Computed values

CaBaSi (space group Pnma) by r2SCAN => unit cell volume 396.1 Å³, number of formula units Z 4
Al3InP2As2 (space group Cm) by PBEsol => unit cell volume 365.0 Å³, number of atoms in the cell 16
TaTe4 (space group P4/mcc) by r2SCAN => unit cell volume (Z = 2) 302.7 Å³
Fe (space group I4/mmm) by MEAM (force field) => unit cell volume (2 atoms) 23.37 Å³